We ran DFT-r2SCAN on monoclinic GaPt₃Ti (C2/c) and found that its Ga 4p orbital occupancy per atom is 2.5 and its DOS-weighted average of E − EF over occupied Ga 4p states is -4.41 eV.

When triclinic WInMg₂O₆ (P1) is calculated with r2SCAN+U and HSE06, the maximum longitudinal piezoelectric coefficient e33* is 1.11 C/m², the longitudinal d_max is 7.1 pC/N, the maximum shear piezoelectric coefficient d is 10.0 pC/N, the hydrostatic piezoelectric strain coefficient (magnitude) is 2.3 pC/N, the effective g33 along the optimum direction is 46.7 mV m/N and the maximum thickness-mode electromechanical coupling coefficient k_t² is 3.1 %.

We ran DFT-r2SCAN on tetragonal Ga₄AuPd (I4₁/amd) and found that its N(EF) is 0.35 per eV per atom.

When tetragonal InGaSb₂(112) [zincblende (110)] covered by cubic Mo₃Ge(110) is calculated with r2SCAN+rVV10 with HSE06 band edges (remark: this method failed a lab check: a barrier's change between two metals on one substrate), the ΦBn is -0.07 eV and the ΦBp is 0.18 eV.